DFT results

r²SCAN predicts that Ta4Nb3Sn (P4/mmm) has a plasma frequency of 4.53 eV, a rms Fermi velocity of 3.88 ×10⁵ m/s, a resistivity times mean free path of 10.0 ×10⁻¹⁶ Ω m², a lowest plasma frequency of 4.37 eV, a highest plasma frequency of 4.82 eV and a resistivity times mean free path along best axis of 9.50 ×10⁻¹⁶ Ω m².

r²SCAN predicts that Y$_{4}$Au$_{2}$In$_{5}$ (P2/m, monoclinic) has an electrons per atom (filled shells, In 5p) of 2.2 and a band centre from the Fermi level (filled shells, In 5p) of -2.42 eV.

r²SCAN gives LaZrCo$_{2}$Pb$_{2}$ (P$\bar{3}$m1, trigonal) a lowest optical phonon at the zone centre (negative if imaginary) of 87.97 cm⁻¹.

r²SCAN+rVV10 gives In$_{5}$Sb$_{3}$S$_{3}$ (Pmm2, orthorhombic) a bulk modulus of 28 GPa.

r²SCAN+rVV10 predicts that Ru$_{2}$Pd$_{3}$Sb$_{5}$ (I4/mmm, tetragonal) has a density of 9.73 g/cm³, an energy above competing phases of 227 meV/atom, a cohesive energy of 4.21 eV/atom and a states at Fermi level of 0.55 per eV per atom.

r²SCAN gives Cs$_{4}$IrO$_{5}$ (I4, tetragonal) a Neel temperature of 6.4 K, a mean field temperature of 9.3 K, a Curie Weiss temperature of -17 K, a magnon bandwidth of 1.9 meV, a fastest magnon speed of 1.3 km/s and a slowest magnon speed of 0.68 km/s.

r²SCAN predicts that Cu$_{2}$GaSe$_{2}$S (Cc, monoclinic) has an elastic constant (C44) of 21.1 GPa, an elastic constant (C55) of 24.0 GPa, an elastic constant (C66) of 33.2 GPa, an elastic constant (C15) of 9.8 GPa, an elastic constant (C25) of -10.8 GPa and an elastic constant (C35) of -2.4 GPa.

r²SCAN gives La2CuGa4Al3 (P-4m2) a density of 5.85 g/cm³.